DFT results

- Sr2In2Bi2As [C2/m]: r²SCAN+rVV10 theoretical band gap with spin-orbit coupling 0.00 eV
- SrLaAgTe3 [C2/m, #12]: HSE06 hybrid DFT theoretical least direct gap 1.30 eV, theoretical band gap with spin-orbit coupling 1.07 eV, theoretical least direct gap with spin-orbit coupling 1.22 eV
- Al-Na-Si-O glass (cation ratio Al:Na:Si = 64:26:10): r²SCAN+rVV10 (remark: a learned potential made the glass) density 2.75 g/cm³
- C12H20Cl8N2Ni3O2 [P-1]: r²SCAN+rVV10 largest spin moment within a sphere 1.60 μB
- Ti2MnIr2CuAl2 [P-4m2, #115]: r2SCAN meta-GGA interband ε2 (3 eV) 23, interband ε2 (5 eV) 12
- B1 magnesium oxide, Ga at the Mg position: r²SCAN with HSE06 band edges (remark: further charges may be stable) unpaired electrons (charge +1) 0.00, unpaired electrons (charge 0) 1
- Li4Ba2Cu11 [P-3m1, #164]: r²SCAN+rVV10, with faces that a learned potential relaxed and DFT didn't formation energy of a 5 nm particle, from slabs that a learned potential relaxed and DFT didn't 0.114 eV per atom
- Sr2PdCuIn4 [Amm2, #38]: r2SCAN meta-GGA elastic constant (C44) 24.7 GPa, elastic constant (C55) 23.5 GPa, elastic constant (C66) 48.3 GPa